First-principles data

Q: What does r²SCAN+rVV10 give for Pd5B2(100) (C2/c) deposited on La2Pd2O5(110) (P42/m)?
A: The shortest film–substrate distance is 1.37 Å and the interfacial dipole energy is 2.27 eV.

Q: What does r²SCAN+U give for CoCsO2 [Cmce, orthorhombic]?
A: The Cs 5p orbital occupancy per atom is 5.9, the DOS-weighted average of E − E_VBM over occupied Cs 5p states is -7.70 eV, the Co 3d orbital occupancy per atom is 6.9, the DOS-weighted average of E − E_VBM over occupied Co 3d states is -4.18 eV, the O 2p orbital occupancy per atom is 5.2 and the DOS-weighted average of E − E_VBM over occupied O 2p states is -2.50 eV.